Simulation summary

Compound, Space group, Theory, Remark, Result
PbSn2SiO8, #65, r2SCAN, -, lowest zone-centre optic mode frequency (negative when imaginary) 94.94 cm^-1; orientation-averaged linear thermal expansion coefficient α_L(300 K) 4.025 ppm/°C; Grüneisen parameter at room temperature 0.933; heat capacity at room temperature under constant pressure 217.1 J/(mol K); entropy S at T = 298.15 K 202.0 J/(mol K)
amorphous Ge0.35Sb0.25S0.4, -, r2SCAN+rVV10, a learned potential made the glass, vibrational entropy at room temperature 4.34 k_B per atom; phonon zero-point energy 32.7 meV per atom